DFT results

At the r²SCAN level, sodium magnesium fluoride (NaMgF3) (space group Cmcm) shows a pressure derivative of the highest zone-centre vibrational frequency of 6.41 cm⁻¹ per GPa, a mode Grüneisen parameter of the highest-frequency zone-center phonon of 0.90, a pressure coefficient of the highest-frequency Raman-active mode of 7.46 cm⁻¹ per GPa, a min. mode Gruneisen parameter at Γ (wavenumbers over 50 cm⁻¹) of 0.36, a bulk modulus B under hydrostatic conditions of 70 GPa and a maximum phonon frequency ω_max at the Gamma point (no NAC) of 503 1/cm.
According to r²SCAN, radium thorium oxide (RaThO3) (space group P4/mbm) has a pressure derivative of the highest zone-centre vibrational frequency of 6.54 cm⁻¹ per GPa, a mode Grüneisen parameter of the highest-frequency zone-center phonon of 1.09, a pressure coefficient of the highest-frequency Raman-active mode of 7.74 cm⁻¹ per GPa, a min. mode Gruneisen parameter at Γ (wavenumbers over 50 cm⁻¹) of -1.04, a bulk modulus B under hydrostatic conditions of 111 GPa and a maximum phonon frequency ω_max at the Gamma point (no NAC) of 666 1/cm.